rhombohedral BaCo$_{2}$(PO$_{4}$)$_{2}$ in R-3, #148 by r2SCAN+U => Ba c-axis RMS displacement at 298 K 0.106 Å, root-mean-square displacement of barium perpendicular to the c axis at 298 K 0.093 Å, Co c-axis RMS displacement at 298 K 0.092 Å, root-mean-square displacement of cobalt perpendicular to the c axis at 298 K 0.068 Å, P c-axis RMS displacement at 298 K 0.076 Å, root-mean-square displacement of phosphorus perpendicular to the c axis at 298 K 0.063 Å
trigonal MgRuIrO$_{6}$ in P-31c, #163 by r²SCAN => Mg c-axis RMS displacement at 298 K 0.077 Å, root-mean-square displacement of magnesium perpendicular to the c axis at 298 K 0.061 Å, Ru c-axis RMS displacement at 298 K 0.050 Å, root-mean-square displacement of ruthenium perpendicular to the c axis at 298 K 0.048 Å, Ir c-axis RMS displacement at 298 K 0.051 Å, root-mean-square displacement of iridium perpendicular to the c axis at 298 K 0.046 Å
β-KSiH3 in Pnma by r²SCAN => RMS atomic displacement (H, a axis, 298 K) 0.205 Å, b-axis RMS displacement of H at 298 K 0.209 Å, H c-axis RMS displacement at 298 K 0.228 Å
tetragonal Sr$_{2}$Cu$_{2}$ZnO$_{2}$Se$_{2}$ in I4/mmm, #139 by r²SCAN => Sr c-axis RMS displacement at 298 K 0.090 Å, root-mean-square displacement of strontium perpendicular to the c axis at 298 K 0.088 Å, Cu c-axis RMS displacement at 298 K 0.129 Å, root-mean-square displacement of copper perpendicular to the c axis at 298 K 0.167 Å, Zn c-axis RMS displacement at 298 K 0.137 Å, root-mean-square displacement of zinc perpendicular to the c axis at 298 K 0.071 Å
tetragonal AgAu$_{2}$O$_{4}$ in I4$_{1}$/a, #88 by r²SCAN => Ag c-axis RMS displacement at 298 K 0.120 Å, root-mean-square displacement of silver perpendicular to the c axis at 298 K 0.074 Å, Au c-axis RMS displacement at 298 K 0.062 Å, root-mean-square displacement of gold perpendicular to the c axis at 298 K 0.066 Å, O c-axis RMS displacement at 298 K 0.080 Å, root-mean-square displacement of oxygen perpendicular to the c axis at 298 K 0.086 Å
CaPtGa2 in Cmcm by r²SCAN => RMS atomic displacement (Ca, a axis, 298 K) 0.100 Å, b-axis RMS displacement of Ca at 298 K 0.090 Å, Ca c-axis RMS displacement at 298 K 0.110 Å, RMS atomic displacement (Pt, a axis, 298 K) 0.079 Å, b-axis RMS displacement of Pt at 298 K 0.084 Å, Pt c-axis RMS displacement at 298 K 0.093 Å
monoclinic ZnSiAsP in Cc, #9 by r²SCAN => RMS atomic displacement (Zn, a axis, 298 K) 0.095 Å, b-axis RMS displacement of Zn at 298 K 0.096 Å, Zn c-axis RMS displacement at 298 K 0.098 Å, RMS atomic displacement (Si, a axis, 298 K) 0.079 Å, b-axis RMS displacement of Si at 298 K 0.080 Å, Si c-axis RMS displacement at 298 K 0.078 Å
monoclinic KLiZnO$_{2}$ in C2/m, #12 by r²SCAN => RMS atomic displacement (Zn, a axis, 298 K) 0.082 Å, b-axis RMS displacement of Zn at 298 K 0.085 Å, Zn c-axis RMS displacement at 298 K 0.085 Å, RMS atomic displacement (O, a axis, 298 K) 0.097 Å, b-axis RMS displacement of O at 298 K 0.085 Å, O c-axis RMS displacement at 298 K 0.090 Å
triclinic AgRh$_{2}$F$_{12}$ in P-1, #2 by r2SCAN+rVV10 => RMS atomic displacement (F, a axis, 298 K) 0.168 Å, b-axis RMS displacement of F at 298 K 0.172 Å, F c-axis RMS displacement at 298 K 0.166 Å
trigonal Mn$_{2}$PdO$_{6}$ in P-31m, #162 by r2SCAN+U+rVV10 => Mn c-axis RMS displacement at 298 K 0.089 Å, root-mean-square displacement of manganese perpendicular to the c axis at 298 K 0.054 Å, Pd c-axis RMS displacement at 298 K 0.085 Å, root-mean-square displacement of palladium perpendicular to the c axis at 298 K 0.051 Å, O c-axis RMS displacement at 298 K 0.090 Å, root-mean-square displacement of oxygen perpendicular to the c axis at 298 K 0.069 Å
tetragonal ZrVSi in P4/nmm, #129 by r²SCAN => Zr c-axis RMS displacement at 298 K 0.058 Å, root-mean-square displacement of zirconium perpendicular to the c axis at 298 K 0.060 Å, V c-axis RMS displacement at 298 K 0.055 Å, root-mean-square displacement of vanadium perpendicular to the c axis at 298 K 0.069 Å, Si c-axis RMS displacement at 298 K 0.066 Å, root-mean-square displacement of silicon perpendicular to the c axis at 298 K 0.066 Å
rhombohedral MnGe$_{2}$Te$_{4}$ in R-3m, #166 by r2SCAN+rVV10 => Mn c-axis RMS displacement at 298 K 0.108 Å, root-mean-square displacement of manganese perpendicular to the c axis at 298 K 0.105 Å, Ge c-axis RMS displacement at 298 K 0.129 Å, root-mean-square displacement of germanium perpendicular to the c axis at 298 K 0.118 Å, Te c-axis RMS displacement at 298 K 0.117 Å, root-mean-square displacement of tellurium perpendicular to the c axis at 298 K 0.108 Å
BaGe2O5 in Cmce by r²SCAN => RMS atomic displacement (O, a axis, 298 K) 0.076 Å, b-axis RMS displacement of O at 298 K 0.074 Å, O c-axis RMS displacement at 298 K 0.081 Å
Rb4CdCl6 in R-3c by r2SCAN+rVV10 => Rb c-axis RMS displacement at 298 K 0.151 Å, root-mean-square displacement of rubidium perpendicular to the c axis at 298 K 0.164 Å, Cd c-axis RMS displacement at 298 K 0.121 Å, root-mean-square displacement of cadmium perpendicular to the c axis at 298 K 0.129 Å, Cl c-axis RMS displacement at 298 K 0.144 Å, root-mean-square displacement of chlorine perpendicular to the c axis at 298 K 0.149 Å
monoclinic Ba$_{2}$Si$_{3}$O$_{8}$ in P2$_{1}$, #4 by r²SCAN => RMS atomic displacement (O, a axis, 298 K) 0.114 Å, b-axis RMS displacement of O at 298 K 0.109 Å, O c-axis RMS displacement at 298 K 0.104 Å
hexagonal Sr$_{3}$SbBO$_{3}$ in P6$_{3}$/mmc, #194 by r²SCAN => O c-axis RMS displacement at 298 K 0.113 Å, root-mean-square displacement of oxygen perpendicular to the c axis at 298 K 0.084 Å